DFT results

Q: What does PET-MAD-S 1.6 (machine-learned potential) give for TiPt3Si3Ge (Pm)?
A: The unit cell volume is 124.6 Å³ and the number of atoms in the cell is 8.

Task: estimate the HISS+SOC result for K2HgSiS4 (I-42m).
Answer: unit cell volume 441.6 Å³, number of atoms in the cell 16 and volume per atom 27.60 Å³

Task: estimate the SevenNet-0 (machine-learned potential) result for the Fe-Ni compound Fe7Ni (Im-3m).
Answer: unit cell volume (Z = 2) 188.0 Å³

Task: estimate the r2SCAN+rVV10 result for sodium bismuth scandium telluride (Na3BiSc2Te6) (C2/m).
Answer: cell volume V 715.0 Å³ and number of atoms in the cell 24

Task: estimate the r2SCAN result for the Mg-Rh-In compound MgRh2In (Fm-3m).
Answer: unit cell volume (Z = 4) 249.1 Å³

Task: estimate the PET-OMAD-S (machine-learned potential) result for Li2ClF (P4/mmm).
Answer: volume of the unit cell 50.89 Å³ and number of formula units Z 1

Task: estimate the PBE+D3(BJ) result for HfPtSe3Te (Pm).
Answer: volume of the unit cell (Z = 2) 281.5 Å³

Q: What does r2SCAN+U give for manganese titanium ruthenium oxide (Mn2TiRuO6) (P-1)?
A: The cell volume is 218.0 Å³ and the number of atoms in the cell is 20.